DFT results

At the DFT-r2SCAN level, Hf3V2Al6 (space group Pmmn) shows an average QTAIM atomic volume of Hf of 16.7 Å³, an average QTAIM atomic volume of V of 14.6 Å³ and an average QTAIM atomic volume of Al of 18.3 Å³.

At the DFT-r2SCAN level, TiVS3 (space group R-3) shows an average QTAIM atomic volume of Ti of 9.0 Å³, an average QTAIM atomic volume of V of 10.1 Å³ and an average QTAIM atomic volume of S of 23.1 Å³.

At the DFT-r2SCAN level, Ca2GaF7 (space group Pnma) shows an average QTAIM atomic volume of Ca of 11.8 Å³, an average QTAIM atomic volume of Ga of 6.4 Å³ and an average QTAIM atomic volume of F of 14.7 Å³.

At the DFT-r2SCAN level, inverse spinel Ni2FeS4 (space group Imma) shows an average QTAIM atomic volume of Ni of 10.8 Å³, an average QTAIM atomic volume of Fe of 8.9 Å³ and an average QTAIM atomic volume of S of 18.2 Å³.

According to DFT-r2SCAN, SrCuF4 (space group I4/mcm) has an average QTAIM atomic volume of Sr of 16.0 Å³, an average QTAIM atomic volume of Cu of 10.9 Å³ and an average QTAIM atomic volume of F of 14.4 Å³.

According to DFT-r2SCAN, ErMo2Al4 (space group I4/mmm) has an average QTAIM atomic volume of Er of 15.9 Å³, an average QTAIM atomic volume of Mo of 21.7 Å³ and an average QTAIM atomic volume of Al of 15.0 Å³.

According to r2SCAN+U+rVV10, Ag5NiCl12 (space group C2/m) has an average QTAIM atomic volume of Ag of 16.4 Å³, an average QTAIM atomic volume of Ni of 10.2 Å³ and an average QTAIM atomic volume of Cl of 26.4 Å³.

According to DFT-r2SCAN, YCo2GeN (space group Cmcm) has an average QTAIM atomic volume of Y of 13.5 Å³, an average QTAIM atomic volume of Co of 12.3 Å³, an average QTAIM atomic volume of Ge of 16.2 Å³ and an average QTAIM atomic volume of N of 12.2 Å³.

At the DFT-r2SCAN level, Ni7Cu (space group Fm-3m) shows an average QTAIM atomic volume of Ni of 10.6 Å³ and an average QTAIM atomic volume of Cu of 10.3 Å³.

At the DFT-r2SCAN level, Zr2Ge (space group Pnma) shows an average QTAIM atomic volume of Zr of 17.9 Å³ and an average QTAIM atomic volume of Ge of 25.5 Å³.

At the DFT-r2SCAN level, LaRhAu2 (space group C2/c) shows an average QTAIM atomic volume of La of 20.7 Å³, an average QTAIM atomic volume of Rh of 18.6 Å³ and an average QTAIM atomic volume of Au of 22.6 Å³.

According to DFT-r2SCAN, Ta6CoAl2 (space group P-62m) has an average QTAIM atomic volume of Ta of 17.6 Å³, an average QTAIM atomic volume of Co of 15.4 Å³ and an average QTAIM atomic volume of Al of 14.2 Å³.

According to r2SCAN+rVV10, AuVTe4 (space group P21/c) has an average QTAIM atomic volume of Au of 22.8 Å³, an average QTAIM atomic volume of V of 12.5 Å³ and an average QTAIM atomic volume of Te of 30.2 Å³.

According to DFT-r2SCAN, HfZr3CN3 (space group Pm-3m) has an average QTAIM atomic volume of Hf of 11.6 Å³, an average QTAIM atomic volume of Zr of 11.3 Å³, an average QTAIM atomic volume of C of 14.0 Å³ and an average QTAIM atomic volume of N of 12.7 Å³.

At the DFT-r2SCAN level, SrMg2AuSn (space group I4mm) shows an average QTAIM atomic volume of Sr of 21.2 Å³, an average QTAIM atomic volume of Mg of 8.1 Å³, an average QTAIM atomic volume of Au of 44.3 Å³ and an average QTAIM atomic volume of Sn of 46.9 Å³.

According to DFT-r2SCAN, ScTiCoRu (space group F-43m) has an average QTAIM atomic volume of Sc of 9.6 Å³, an average QTAIM atomic volume of Ti of 10.2 Å³, an average QTAIM atomic volume of Co of 16.8 Å³ and an average QTAIM atomic volume of Ru of 22.6 Å³.

At the DFT-r2SCAN level, V6P2N (space group C2/m) shows an average QTAIM atomic volume of V of 10.5 Å³, an average QTAIM atomic volume of P of 16.8 Å³ and an average QTAIM atomic volume of N of 9.6 Å³.

According to r2SCAN+rVV10, Ba2ZnAs2 (space group P2_1/c) has an average QTAIM atomic volume of Ba of 29.1 Å³, an average QTAIM atomic volume of Zn of 22.7 Å³ and an average QTAIM atomic volume of As of 39.3 Å³.

At the DFT-r2SCAN level, Ti10GaSb5 (space group I422) shows an average QTAIM atomic volume of Ti of 12.8 Å³, an average QTAIM atomic volume of Ga of 20.3 Å³ and an average QTAIM atomic volume of Sb of 28.2 Å³.

At the DFT-r2SCAN level, CeCo2GeN (space group Cmcm) shows an average QTAIM atomic volume of Ce of 17.5 Å³, an average QTAIM atomic volume of Co of 12.2 Å³, an average QTAIM atomic volume of Ge of 16.0 Å³ and an average QTAIM atomic volume of N of 11.3 Å³.

At the DFT-r2SCAN level, Pd13In5 (space group C2/m) shows an average QTAIM atomic volume of Pd of 16.7 Å³ and an average QTAIM atomic volume of In of 14.9 Å³.

At the DFT-r2SCAN level, UIr2 (space group Fd-3m) shows an average QTAIM atomic volume of U of 18.3 Å³ and an average QTAIM atomic volume of Ir of 17.5 Å³.

According to r2SCAN+rVV10, CsLi2Sb (space group Pmmn) has an average QTAIM atomic volume of Cs of 45.4 Å³, an average QTAIM atomic volume of Li of 4.4 Å³ and an average QTAIM atomic volume of Sb of 71.1 Å³.

At the r2SCAN+rVV10 level, SrSe3 (space group P2_1) shows an average QTAIM atomic volume of Sr of 19.1 Å³ and an average QTAIM atomic volume of Se of 31.7 Å³.

According to r2SCAN+rVV10, KAs4O6Br (space group P6/mmm) has an average QTAIM atomic volume of K of 20.6 Å³, an average QTAIM atomic volume of As of 15.6 Å³, an average QTAIM atomic volume of O of 15.3 Å³ and an average QTAIM atomic volume of Br of 35.8 Å³.

At the DFT-r2SCAN level, K3Ag2PbF9 (space group P-3m1) shows an average QTAIM atomic volume of K of 21.7 Å³, an average QTAIM atomic volume of Ag of 15.8 Å³, an average QTAIM atomic volume of Pb of 17.2 Å³ and an average QTAIM atomic volume of F of 16.7 Å³.

According to DFT-r2SCAN, AgAu3Zn5 (space group P6_3/mcm) has an average QTAIM atomic volume of Ag of 16.2 Å³, an average QTAIM atomic volume of Au of 21.3 Å³ and an average QTAIM atomic volume of Zn of 12.2 Å³.

According to DFT-r2SCAN, ScPd14Cu (space group P4/mmm) has an average QTAIM atomic volume of Sc of 9.4 Å³, an average QTAIM atomic volume of Pd of 15.6 Å³ and an average QTAIM atomic volume of Cu of 11.4 Å³.

At the DFT-r2SCAN level, Rh7Al3 (space group C2/m) shows an average QTAIM atomic volume of Rh of 17.3 Å³ and an average QTAIM atomic volume of Al of 5.0 Å³.

At the DFT-r2SCAN level, CaAg3Al (space group P6_3/mmc) shows an average QTAIM atomic volume of Ca of 14.7 Å³, an average QTAIM atomic volume of Ag of 26.6 Å³ and an average QTAIM atomic volume of Al of 10.4 Å³.

At the DFT-r2SCAN level, HgMn(SCN)4 (space group I-4) shows an average QTAIM atomic volume of Hg of 23.6 Å³, an average QTAIM atomic volume of Mn of 12.7 Å³, an average QTAIM atomic volume of C of 11.6 Å³, an average QTAIM atomic volume of N of 20.9 Å³ and an average QTAIM atomic volume of S of 29.1 Å³.

At the r2SCAN+U level, Li3NiCo2O6 (space group C2/m) shows an average QTAIM atomic volume of Li of 2.8 Å³, an average QTAIM atomic volume of Ni of 7.4 Å³, an average QTAIM atomic volume of Co of 7.0 Å³ and an average QTAIM atomic volume of O of 11.2 Å³.